Crystal; Symmetry; Functional; Result
PuNa5S5; C2/m, No. 12; DFT (r2SCAN); "closest Pu–S contact distance 2.59 angstrom; closest Na–S contact distance 2.68 angstrom"
RuRhO4; P21/c, No. 14; hybrid DFT (HSE06); calculated electronic band gap 0.08 eV
InAuGe; F-43m, No. 216; PET-OMAD-S (machine-learned potential); lowest optical phonon frequency at Γ (imaginary shown as negative) 43.21 cm⁻¹
HfScN; P3m1, No. 156; DFT (r2SCAN); "N_3d(EF) of Sc in states/(eV·Sc atom) 0.47; N_5d(EF) of Hf in states/(eV·Hf atom) 0.70; N_2p(EF) of N in states/(eV·N atom) 0.083"